Simulation summary

| formula | space group | case | theory | result |
|---|---|---|---|---|
| monoclinic barium hexachloroplatinate(IV) | C2/c | chlorine interstitial (Clᵢ), in equilibrium with the phases into which the crystal would decompose | r²SCAN+rVV10 with HSE06 band edges | formation energy with the Fermi level at midgap 1.98 eV |
| SrGa3Sn | Imm2 | - | r²SCAN | ρλ figure of merit along the worst transport axis 80.1 ×10⁻¹⁶ Ω m² |
| Pt4Pd3Al | I4/mmm | - | GGA-PBEsol | lowest optical-branch frequency at the BZ center (negative for an imaginary mode) 76.33 cm-1 |
| orthorhombic Mn₆SiB₂ | Immm | - | r²SCAN | B–B nearest-neighbor distance 1.80 Å; shortest Mn–B distance 2.07 Å; shortest Mn–Si distance 2.38 Å |